Zr₃TaN₂ [Cmcm] was studied in DFT (r2SCAN), where its states at the Fermi level per eV per atom of its element (Zr 4d) equals 0.45, its states at the Fermi level per eV per atom of its element (Ta 5d) equals 0.51 and its states at the Fermi level per eV per atom of its element (N 2p) equals 0.087.
C20H20I2N8 [P-1] was studied in r²SCAN+rVV10, where its elastic constant (C24) equals -6.9 GPa, its elastic constant (C25) equals 7.2 GPa, its elastic constant (C26) equals -0.6 GPa, its elastic constant (C34) equals -6.8 GPa, its elastic constant (C35) equals 11.7 GPa and its elastic constant (C36) equals -7.2 GPa.
Pb₂MgTeO₆ [Fm3̄m] was studied in r²SCAN with spin–orbit coupling, where its valence spin splitting equals 0.00 meV, its valence spin splitting coefficient α equals 0.00 eV Å, its conduction spin splitting equals 0.00 meV and its conduction spin splitting coefficient α equals 0.00 eV Å.
Ag₅Cl₅F₂ [C2/m] was studied in DFT (r2SCAN), where its plasma frequency equals 1.69 eV, its rms Fermi velocity equals 2.54 ×10⁵ m/s, its resistivity times mean free path equals 48.9 ×10⁻¹⁶ Ω m², its lowest plasma frequency equals 0.05 eV, its highest plasma frequency equals 2.89 eV and its resistivity times mean free path along best axis equals 17.6 ×10⁻¹⁶ Ω m².
Within r²SCAN+rVV10, the (0001) surface of GeSbTe₃ [R3m] is found to have a surface energy of 0.2 J/m2.
MgPtSc₂O₆ [R3̄] was studied in r²SCAN shifted to the HSE06 gap, where its refractive index at long wavelengths equals 2.13, its electronic permittivity equals 4.55, its refractive index at 589 nm equals 2.19, its birefringence at long wavelengths equals 0.052, its birefringence at 589 nm equals 0.066 and its Abbe number equals 26.
Within G0W0 with spin-orbit coupling, Zn₃GaAsS₃ [Pmm2] is found to have a calculated band gap of 2.5 eV.
Within DFT (r2SCAN), NiAs-type NiBi [P6₃/mmc] is found to have a volume of 19 Å³/atom.
Within DFT (r2SCAN), Ti₂SiSb₃ [P4̄m2] is found to have a bulk modulus of 102 GPa.
Within r²SCAN+rVV10, C9H11ClN4 [P-1] is found to have a volume of 10 Å³/atom.
BaOsIrB₂ [I4̄m2] was studied in DFT (r2SCAN), where its volume equals 18 Å³/atom.
Within HISS, the (101̄0) surface of Mg₃La₃Ir₂Au [P6̄2m] (6.5 Å thick layer) (remark: doubtful: it includes the strain energy of another functional's geometry) is found to have a surface energy of 1.0 J/m2.
Holes in CuC4ONH7Cl [C2/m] was studied in HSE06 with spin–orbit coupling (remark: The holes are so heavy that they may hop rather than move in bands, which the calculation assumes), where its Seebeck coefficient at 300 K (doping 1e+18 per cm³) equals 753 μV/K, its Seebeck coefficient at 300 K (doping 1e+19 per cm³) equals 555 μV/K, its Seebeck coefficient at 300 K (doping 1e+20 per cm³) equals 356 μV/K and its Seebeck coefficient at 300 K (doping 1e+21 per cm³) equals 156 μV/K.
Within hybrid DFT (HSE06), Fe₇Pt [Pmmm] (remark: doubtful: it includes the strain energy of another functional's geometry) is found to have a formation energy of -0.1 eV/atom.
HfZrSi₂ [P2₁/m] was studied in DFT (r2SCAN), where its volume equals 17 Å³/atom.
Within DFT (r2SCAN), the (0001) surface of La₅Rh₃Se₂ [R3̄m] is found to have a surface energy of 0.8 J/m2.
O on S's site in BaS3 [P-421m] (site 4e at 0.18 0.68 0.48, in the growth that favours it most) was studied in r²SCAN+rVV10 with HSE06 band edges (remark: further charges may be stable), where its formation energy with Fermi level in mid gap equals 1.31 eV.
Y₃MgAl [Cmcm] was studied in DFT (r2SCAN), where its net magnetic moment equals 0.0 μB/atom.
LaNi [Cmcm] was studied in DFT (r2SCAN), where its plasma energy equals 4.5 eV, its root mean square Fermi speed equals 0.47 ×10⁶ m/s, its states of both spins at Fermi level equals 0.79 per eV per atom, its electron phonon coupling lambda equals 0.74, its transport electron phonon coupling equals 0.73 and its phonon energy below which half of the transport coupling lies equals 8.1 meV.
Within DFT (r2SCAN), Ba₂MgPt₂ [Immm] is found to have a resistivity times mean free path along worst axis of 22.2 ×10⁻¹⁶ Ω m².
Rh₇Ir₅ [Cmmm] was studied in DFT (r2SCAN), where its shear modulus equals 192 GPa and its Young's modulus equals 480 GPa.
Within BEEF-vdW, the (010) surface of MgMnZn₆ [Amm2] (12.4 Å thick layer) is found to have a density of states within about 0.2 eV of the Fermi level of 0.464 states/eV per atom, a spin polarisation near the Fermi level of -22.37 % and a largest spin moment on one atom of 2.908 μB.
LiAl(CN₂)₂ [Pbcn] was studied in DFT (r2SCAN), where its quadrupole coupling size (Al) equals 0.918 MHz, its highest NQR line (Al) equals 0.252 MHz, its field gradient Vzz (C) equals -4.28 ×10²¹ V/m² and its field gradient's asymmetry (C) equals 0.02.
Within r²SCAN+rVV10, BaGd₂S₄ [Pnma] (absolute temperature 300 K) is found to have a median speed (heat carriers along the best direction) of 1.8 km/s and a median lifetime (heat carriers along the best direction) of 11 ps.